Simulation summary

Cs2Te in P-62m
functional: r²SCAN
average volume per atom: 53 Å³ per atom

Hf5Lu2O13 in P-1, #2
functional: r2SCANh
average volume per atom: 12 Å³ per atom

ScInYN3 in P3m1
functional: SevenNet-0 (machine-learned potential)
average volume per atom: 13 Å³ per atom

LaYIn2O6 in P4/mmm
functional: SevenNet-0 (machine-learned potential)
average volume per atom: 14 Å³ per atom